Simulation summary

Ba3ScNp2O9 [Cm]
functional: r2SCAN meta-GGA
unit cell volume: 479.1 Å³
number of atoms in the cell: 30

SrAl4 [I4/mmm]
functional: MACE-MPA-0 (machine-learned potential)
unit cell volume: 220.7 Å³
number of atoms in the cell: 10

BaPd2Cd [Pmmn]
functional: r2SCAN meta-GGA
unit cell volume (8 atoms): 204.7 Å³

Ba2Sc3Sn2O2 [I4/mmm]
functional: r2SCAN meta-GGA
unit cell volume (Z = 2): 426.2 Å³
volume per atom: 23.68 Å³